rock-salt TiC (Fm-3m): theory against experiment

Lattice thermal conductivity at 300 K: calculated: r2SCAN 72 W/(m K) | expt.: 0.21 W/(cm K), or 21 W/(m K) (thermal conductivity, fcc); 25 W/(m K) (thermal conductivity, ceramic, 298 K)
Entropy at 300 K: calculated: r2SCAN 24.34 J/(K mol TiC); PBE 25.36 J/(K mol TiC); PBEsol 23.82 J/(K mol TiC); PET-OMAD-S (machine-learned potential) 25.94 J/(K mol TiC) | expt.: 24.2 J/(mol K) (standard entropy, 298 K)
Cohesive energy: calculated: r2SCAN 7.13 eV/atom; r²SCAN+rVV10 7.33 eV/atom; RPA, on the r²SCAN structure 6.75 eV/atom; the RPA on formation and cohesion (on r²SCAN's orbitals) 6.75 eV/atom; the RPA on formation and cohesion (on PBE's orbitals) 6.63 eV/atom; PBE 7.4 eV/atom | expt.: 7.07 eV per atom (NaCl-type); 7.3 eV per atom (rock salt)